Computed values

G0W0 from r²SCAN gives orthorhombic lithium indium telluride (space group #26) a G0W0-corrected r2SCAN minimum direct band gap of 2.24 eV and an energy of the minimum direct gap above E_g in r²SCAN-based G₀W₀ of 0.00 eV. As measured, LiInTe2 (chalcopyrite, I-42d) has a band gap of 1.46 eV.